Formula & Space group & Theory & Bulk modulus [GPa] \\
\hline
BaGdCl5 & C2/c & r²SCAN+rVV10 & 45 \\